{"formula": "trigonal TlInF₆", "sg": "P-3", "xc": "PET-MAD-S 1.6 (machine-learned potential)", "remark": "doubtful: it relaxed to a cell whose proportions differ from the given one's by over 8%", "transverse wave speed cT in a polycrystalline solid [km/s]": 1.731, "θD^el [K]": 231.7}
{"formula": "orthorhombic CoIr₃", "sg": "Imm2", "case": "(100) surface, 8.1 Å thin film", "xc": "DFT-HSE06", "remark": "doubtful: it includes the strain energy of another functional's geometry", "surface energy σ [J/m2]": 3.01}
{"formula": "tetragonal HfBa₂Se₂S₂", "sg": "I4/mmm", "case": "Al incorporated on the Hf sublattice (Al_Hf)", "xc": "r2SCAN+rVV10 with HSE06 band edges", "remark": "further charges may be stable", "zero-phonon line for electron capture in charge state 0 [eV]": 0.99, "lattice reorganization energy λ (e⁻ capture, initial q = 0) [eV]": 0.56, "avg. phonon energy (e⁻ capture at q = 0) [meV]": 23, "Huang–Rhys factor S (lower bound, electron capture, q = 0)": 24.4, "classical electron capture barrier for charge state 0 [eV]": 0.08, "Eem (radiative e⁻ capture, initial charge 0) [eV]": 0.43}
{"formula": "tetragonal Ni₂PtMo", "sg": "I4/mmm", "xc": "HISS", "theoretical band gap [eV]": 0.00}
{"formula": "tetragonal GaInCu₂S₄", "sg": "I-42m", "case": "hole carriers", "xc": "HSE06 + spin-orbit coupling", "300 K Seebeck coefficient when doped to 1e+18 carriers per cubic centimeter [uV/K]": 566, "300 K Seebeck coefficient when doped to 1e+19 carriers per cubic centimeter [uV/K]": 370, "300 K Seebeck coefficient when doped to 1e+20 carriers per cubic centimeter [uV/K]": 193, "300 K Seebeck coefficient when doped to 1e+21 carriers per cubic centimeter [uV/K]": 67}
{"formula": "Ti8PdZn3", "sg": "P4/mmm", "xc": "DFT-r2SCAN", "Re εr at 633 nm wavelength": -0.93, "ε2 at 633 nm": 28}
{"formula": "tetragonal ordered Sn₀.₃Si₀.₇", "sg": "I-4m2", "case": "at a pressure of 0.5 GPa", "xc": "DFT-PBEsol", "density of states within about 0.2 eV of the Fermi energy [states/eV per atom]": 0.148}
{"formula": "triclinic InSe₃", "sg": "P1", "case": "P incorporated on the Se sublattice (P_Se), Wyckoff site 1a, (x, y, z) = (0.98, 0.73, 0.35), atomic chemical potentials minimizing the defect formation energy", "xc": "r2SCAN+rVV10 with HSE06 band edges", "remark": "further charges may be stable", "energy of defect formation with the Fermi level at the gap centre [eV]": 0.62}
{"formula": "orthorhombic WCoO₃F₂", "sg": "Cmcm", "xc": "r2SCAN+U", "centroid of the Co-projected phonon DOS [cm-1]": 190, "centroid of the W-projected phonon DOS [cm-1]": 210, "centroid of the O-projected phonon DOS [cm-1]": 482, "centroid of the F-projected phonon DOS [cm-1]": 287}
{"formula": "triclinic Mn₃P₄O₁₄", "sg": "P-1", "xc": "r2SCAN+U", "elastic tensor component C45 [GPa]": 13.4, "elastic tensor component C46 [GPa]": 5.5, "elastic tensor component C56 [GPa]": 10.4}
{"formula": "orthorhombic GaIn₂S", "sg": "Cmcm", "case": "-1% (010) biaxial strain", "xc": "r2SCAN+SOC", "density of states within about 0.2 eV of the Fermi energy [states/eV per atom]": 0.342}
{"formula": "trigonal Sc₂O₂S", "sg": "P-3m1", "xc": "DD-r2SCANH", "theoretical band gap [eV]": 3.59}
{"formula": "Y5InTe4", "sg": "I4/m", "xc": "r2SCAN+rVV10", "mean atoms-in-molecules (AIM) charge on Y [e]": 1.65, "mean atoms-in-molecules (AIM) charge on In [e]": -2.08, "mean atoms-in-molecules (AIM) charge on Te [e]": -1.54}
{"formula": "orthorhombic ZnSO₄", "sg": "Cmcm", "case": "(110) surface, terminated by a half layer of Zn, with O beneath, from the bulk band edges", "xc": "DFT-r2SCAN", "surface electron affinity [eV]": 3.09}
{"formula": "monoclinic MgCuGe₂O₆", "sg": "C2/c", "xc": "r2SCAN+U", "AFM–PM transition temperature TN [K]": 5.9, "mean-field critical temperature [K]": 12, "Weiss temperature θW [K]": -6.7, "total magnon bandwidth W_mag [meV]": 6.9, "maximum spin-wave velocity [km/s]": 3.6, "magnon velocity (minimum) [km/s]": 1.0}
{"formula": "monoclinic ScBiSe₃", "sg": "P2₁/m", "case": "for T = 300 K", "xc": "r2SCAN+rVV10", "median speed of the phonons responsible for heat conduction along the easiest heat-flow direction [km/s]": 1.3, "median lifetime of the phonons responsible for heat conduction along the easiest heat-flow direction [ps]": 10}
{"formula": "cubic GaCuNi₂", "sg": "Fm-3m", "xc": "DFT-r2SCAN", "ε″ (interband, 0.5 eV)": 36, "ε″ (interband, 0.75 eV)": 19, "ε″ (interband, 1 eV)": 22, "ε″ (interband, 1.25 eV)": 20, "ε″ (interband, 1.5 eV)": 15, "ε″ (interband, 2 eV)": 13}
{"formula": "tetragonal GaMnFe₂", "sg": "P4/mmm", "xc": "DFT-r2SCAN", "Fe 3d partial density of states at the Fermi level per eV per Fe atom": 0.65, "Mn 3d partial density of states at the Fermi level per eV per Mn atom": 0.61, "Ga 4s partial density of states at the Fermi level per eV per Ga atom": 0.031, "Ga 4p partial density of states at the Fermi level per eV per Ga atom": 0.20}
{"formula": "Heusler InPd₂Hf", "xc": "rVV10", "lowest zone-centre optic mode frequency (negative when imaginary) [cm-1]": 94.61}
{"formula": "Nb3Rh2Pd", "sg": "P4/mmm", "xc": "DFT-r2SCAN", "product of resistivity and electron mean free path along the least favourable axis [×10⁻¹⁶ Ω m²]": 10.8}
{"formula": "trigonal GaSiPS", "sg": "P3m1", "xc": "r2SCAN+rVV10 and r2SCAN", "Fröhlich polaron constant α of conduction electrons": 0.285, "conduction-band polaron binding energy [meV]": 13, "electron polaron effective mass [m_0]": 0.50, "Fröhlich coupling constant α for holes": 0.366, "hole-polaron binding energy Eb [meV]": 17, "hole effective mass including the polaron correction [m_0]": 0.52}
{"formula": "orthorhombic Al₁₁La₃", "sg": "Immm", "xc": "DFT-r2SCAN", "remark": "metallic, and in good metals electrons carry most of the heat", "K/μ": 1.41, "longitudinal wave velocity [km/s]": 5.96, "transverse sound velocity [km/s]": 3.59, "average acoustic velocity [km/s]": 3.97, "Debye temperature [K]": 429, "lower limit of lattice thermal conductivity [W/(m·K)]": 0.96}
{"formula": "SrYAl4", "sg": "F-43m", "xc": "DFT (LDA)", "density of states within about 0.4 eV of the Fermi energy [states/eV per atom]": 0.541}
{"formula": "tetragonal InNb₂Hf₂", "sg": "I4/mmm", "xc": "DFT-PBEsol", "formation energy [eV/atom]": -0.13}
{"formula": "rhombohedral La₃Ba", "sg": "R-3m", "xc": "DFT-r2SCAN", "nearest-neighbour spacing d(La–La) [Å]": 3.76, "nearest-neighbour spacing d(Ba–Ba) [Å]": 3.89}
{"formula": "rhombohedral Ba₃BiB₃O₉", "sg": "R-3", "xc": "DFT-r2SCAN", "rms displacement of O along c at 298 K [Å]": 0.111, "r.m.s. amplitude of thermal vibration of O transverse to the c-axis at T = 298 K [Å]": 0.128}
{"formula": "triclinic Ir₇Ru₄Ni", "sg": "P-1", "xc": "DFT-r2SCAN", "formation energy [eV/atom]": -0.01}
{"formula": "tetragonal Al₂IrRhFe₂Zr₂", "sg": "P-4m2", "xc": "DFT-r2SCAN", "mean atoms-in-molecules (AIM) charge on Zr [e]": 1.60, "mean atoms-in-molecules (AIM) charge on Fe [e]": -0.75, "mean atoms-in-molecules (AIM) charge on Rh [e]": -2.16, "mean atoms-in-molecules (AIM) charge on Ir [e]": -2.80, "mean atoms-in-molecules (AIM) charge on Al [e]": 1.62}
{"formula": "orthorhombic ordered Cd₀.₇₅Hg₀.₂₅Te", "sg": "Amm2", "xc": "r2SCANh", "energy of mixing ΔE_mix (reference states: CdTe and HgTe, both in space group P42/mnm) [meV/atom]": 1.042}
{"formula": "hexagonal Ni₃Ce₇", "sg": "P6₃mc", "xc": "BLYP", "formation energy [eV/atom]": -0.28}
{"formula": "monoclinic YCN₂F", "sg": "P2₁/m", "case": "O incorporated on the N sublattice (O_N), defect on 2e at 0.56, 0.25, 0.78, at the chemical potentials of the phases the host would decompose to", "xc": "r2SCAN with HSE06 band edges", "energy of defect formation with the Fermi level at the gap centre [eV]": 2.40}
{"formula": "tetragonal GaIn₂PtZr₄", "sg": "I4mm", "xc": "DFT-HSE06", "theoretical band gap [eV]": 0.00}